Simulation summary

At the r²SCAN+rVV10 with HSE06 band edges level, Sb2Te3 monolayer supported on Ta(110) (remark: the sheet didn't stay whole; this method failed a lab check: a barrier's change between two contacts, against spectra) shows an electron barrier of -0.151 eV and a hole barrier of 0.885 eV.
At the r²SCAN+rVV10 level, recoil-free γ-ray resonance absorption by antimony-121 in BiOSbSe2 (space group P4/nmm, tetragonal) shows an isomer shift against InSb (Sb) of -5.70 mm/s, a quadrupole coupling (Sb) of 4.94 mm/s, a field gradient Vzz (Sb) of -11.3 ×10²¹ V/m² and a field gradient's asymmetry (Sb) of 0.00.
At the r²SCAN+rVV10 level, Ag2BaGeTe4 (space group I222, orthorhombic) shows an elastic constant (C44) of 10.1 GPa, an elastic constant (C55) of 14.0 GPa and an elastic constant (C66) of 17.8 GPa.
At the r2SCAN level, Sr3Ca2Al5Sn (space group P-6m2) shows an elastic constant (C11) of 74.5 GPa, an elastic constant (C12) of 23.4 GPa, an elastic constant (C13) of 22.0 GPa, an elastic constant (C33) of 80.7 GPa and an elastic constant (C44) of 19.3 GPa.
According to r2SCAN, the (001) facet of CoNb4Si (space group P4/mcc, tetragonal) (terminated by half a layer of CoSi over 4 Nb) has a surface energy of 2.7 J/m².
At the r²SCAN with HSE06 band edges level, a N-for-O substitution (NO) in strontium orthogermanate (space group P21/c, monoclinic) (4e (0.28, 0.52, 0.06), under optimal growth conditions for forming this defect) shows a formation energy with Fermi level in mid gap of 2.26 eV.
At the r2SCAN level, Fe8Hf3Ta (space group R3m, rhombohedral) shows a magnetisation of 1.01 T and a spin polarisation at Fermi level of -7 %.
At the r2SCAN level, Co8HfMg3 (space group P3m1, trigonal) shows a volume of 13 Å³ per atom.
At the r²SCAN+rVV10 level, Cu2ZnSnS4 (space group I-4) shows a density of 4.66 g/cm³, an energy above competing phases of 4 meV/atom and a cohesive energy of 3.79 eV/atom. In experiments on it, the density is 4.6 g/cm³ (kesterite, X-ray density from cell and atomic weights, approximate).
According to r²SCAN+rVV10, F-43m BeSe(110)/I-42d CuGaS2(110) has a valence offset (film less substrate) of -0.82 eV.
At the OFR2 level, BaMg6Al2 (space group P4/mmm) shows a density of states within about 0.2 eV of the Fermi level of 0.398 states/eV per atom.
According to r²SCAN+rVV10, Cl6Na2NpRb (space group R3, rhombohedral) has an energy of formation of -2.3 eV per atom.
According to r²SCAN+rVV10, Be3Se2Te (space group Cmc21, orthorhombic) has a volume of 19 Å³ per atom.
According to LDA, ordered Mg0.25Zn0.75S (space group P-43m, cubic) (remark: without LO-TO splitting) has a top optical phonon of 374 cm⁻¹.
At the r2SCAN level, Mg2N4TaTi (space group P2/m, monoclinic) shows a resistivity times mean free path along worst axis of 28.5 ×10⁻¹⁶ Ω m².
At the r2SCAN level, the (100) facet of Al20Gd11O48Sc (space group F222, orthorhombic) shows a surface energy of 1.7 J/m².
According to PBEsol, Al5As2P2Sb (space group R3m, rhombohedral) has a shear modulus (Hill average) of 38.78 GPa, a Young's modulus (Hill average) of 98.65 GPa, an elastic constant C11 of 130.9 GPa, an elastic constant C12 of 45.59 GPa and an elastic constant C13 of 38.44 GPa.
At the r2SCAN level, KNaTeO3·3H2O (space group P31c, trigonal) shows an energy above hull of 0.0 meV/atom, a cohesive energy of 3.65 eV/atom, a density of 2.97 g/cm³ and a formation energy with spin-orbit coupling of -1.295 eV/atom.
At the MACE-MPA-0+D3(BJ) (machine-learned potential) level, SSb3ScTe5 (space group Pm, monoclinic) (remark: without LO-TO splitting) shows a top optical phonon of 218 cm⁻¹.
According to HSE06, Au2CoInO6 (space group C2/c, monoclinic) has a theoretical band gap of 2.6 eV.
According to PBE+U, tetragonal barium tungsten oxide has an isotropic shear modulus of 23.8 GPa, an isotropic Young's modulus of 62.4 GPa, an isotropic Poisson's ratio of 0.312, an elastic constant C11 of 88.4 GPa, an elastic constant C12 of 47.2 GPa and an elastic constant C13 of 38.1 GPa.
At the r2SCAN level, Au3Rh2Zn4 (space group P-3m1, trigonal) shows an electrons per atom (filled shells, Rh 4d) of 8.8, a band centre from the Fermi level (filled shells, Rh 4d) of -2.10 eV, an electrons per atom (filled shells, Au 5d) of 9.8, a band centre from the Fermi level (filled shells, Au 5d) of -5.10 eV, an electrons per atom (filled shells, Zn 3d) of 10 and a band centre from the Fermi level (filled shells, Zn 3d) of -7.58 eV.
At the r2SCAN level, Ag6F12Sb (space group R-3, rhombohedral) shows a theoretical band gap with spin-orbit coupling of 0.00 eV.
According to r2SCAN, KAgCr2O7 (space group Pnma) has a field gradient Vzz (K) of -1.27 ×10²¹ V/m², a field gradient's asymmetry (K) of 0.72, a quadrupole coupling size (K) of 1.85 MHz, a highest NQR line (K) of 1.00 MHz, a field gradient Vzz (Ag) of 6.69 ×10²¹ V/m² and a field gradient's asymmetry (Ag) of 0.28.
At the r²SCAN with HSE06 band edges level, a Cu-on-Si antisite (CuSi) in monoclinic Cu2S3Si (defect formation energy minimized over growth conditions) shows a formation energy with Fermi level at valence band top (charge -3) of 5.67 eV.
According to r2SCAN, C3H5N9O3 (space group P21, monoclinic) has a r2SCAN gap without the coupling of 3.57 eV.
According to r2SCAN, Ga3Pr5 (space group I4/mcm, tetragonal) has a states at the Fermi level of 0.74 per eV per atom.
According to r²SCAN+rVV10, As16S17 (space group P2, monoclinic) has a density of 3.37 g/cm³, an energy above competing phases of 26 meV/atom and a cohesive energy of 3.21 eV/atom.
At the HSE06+SOC level, holes in WO3 (space group P63/mcm) shows a highest power factor over relaxation time (300 K) of 25 ×10¹⁰ W/(m K² s), a highest power factor over relaxation time (600 K) of 49 ×10¹⁰ W/(m K² s) and a highest power factor over relaxation time (900 K) of 63 ×10¹⁰ W/(m K² s).
According to r²SCAN+rVV10, Au2Cs2Te4Ti (space group C222, orthorhombic) has a rms displacement along one axis at 0 K (Cs) of 0.050 Å, a rms displacement along one axis at 0 K (Au) of 0.044 Å, a rms displacement along one axis at 0 K (Ti) of 0.045 Å and a rms displacement along one axis at 0 K (Te) of 0.042 Å.
According to r²SCAN+rVV10, Cd2HgSSe2 (space group Cmc21, orthorhombic) (at T = 300 K) has a lattice thermal conductivity within one 100 nm grain (a) of 0.71 W/(m K), a lattice thermal conductivity within one 100 nm grain (b) of 0.61 W/(m K) and a lattice thermal conductivity within one 100 nm grain (c) of 0.80 W/(m K).
According to r²SCAN+U, F2GeO4V2 (space group Pnma, orthorhombic) has a distance to the next valence band of its spin of 0.00 eV.